Calculated properties

Calculations on Cu2NiTi in I4/mmm, No. 139 with DFT (r2SCAN) yield a magnetic moment per formula unit of 0.00 μB.